Computed values

Formula  Symmetry  Theory  Remark  Result
Ag₁₂In₂Sn  I4/m  DFT-r2SCAN  -  conventional cell volume (30 atoms) 548.0 Å³
MgZn₂S₂Te  Imm2  r²SCAN+D4  -  unit cell volume (12 atoms) 279.3 Å³
Rb₂PdSe₂  Immm  DFT-PBEsol  -  unit-cell volume 286.3 Å³; number of formula units Z 2
FeNiSb  P6̄2m  MACE-MPA-0 (machine-learned potential)  not the ground state  cell volume V 137.2 Å³; number of atoms in the cell 9
Hf2Ti5  R-3m  DFT-PBEsol  -  cell volume (hexagonal axes, 42 atoms) 758.1 Å³
Mg₃ZnS₄  P4̄3m  MACE-MPA-0 (machine-learned potential)  -  cell volume (8 atoms) 179.5 Å³
SnSiO4  Cmmm  MACE-MPA-0 (machine-learned potential)  -  unit cell volume (12 atoms) 122.6 Å³
MgSiN₂  P6̄m2  PBE+D3(BJ)  -  unit cell volume 51.43 Å³; number of formula units Z 1; volume per atom 12.86 Å³